Calculated properties

Ga4 Ge1 Nb4 O48 Sb4 Sc4 Ti7 (space group No. 8) by r2SCAN with the gap of HSE06, with independent particles → 193 nm k value of the film 1.19, refractive index n of the film at 193 nm 2.20
In1 Mn5 Ti6 (space group No. 71) by r2SCAN → nearest-neighbour Ti–Mn distance 2.60 Å, nearest-neighbour Ti–In distance 2.85 Å
Au1 In1 La1 Mg2 (space group No. 107) by r2SCAN → electric field gradient Vzz at La 9.48 ×10²¹ V/m², EFG asymmetry (La) 0.00, absolute value of eQV_zz/h at the lanthanum nucleus 47.2 MHz, highest NQR transition frequency for La 10.1 MHz, electric field gradient Vzz at Mg 0.63 ×10²¹ V/m², EFG asymmetry (Mg) 0.69
Cd2 Cs1 Mg1 Rb1 Te4 (space group No. 55) by Meep, on r2SCAN+rVV10 with the gap of HSE06 → wire-grid extinction ratio (ER) at λ = 248 nm 53.1 dB, transmission of the wire grid at 248 nm 40 %